Simulation summary

Q: What does a constant relaxation time in r²SCAN with spin-orbit coupling give for tetragonal rutile SnO2 (temperature: 600, doping: 20)?
A: The S (n-type, 10²⁰ cm⁻³, 600 K, constant τ) is -65 uV/K and the Seebeck coefficient at 600 K and a hole concentration of 10²⁰ cm⁻³ in the constant relaxation time approximation is 253 uV/K.

Task: estimate the a constant relaxation time in r²SCAN with spin-orbit coupling result for Hg2O [C2/c] (temperature: 600, doping: 20).
Answer: S (n-type, 10²⁰ cm⁻³, 600 K, constant τ) -99 uV/K and Seebeck coefficient at 600 K and a hole concentration of 10²⁰ cm⁻³ in the constant relaxation time approximation 241 uV/K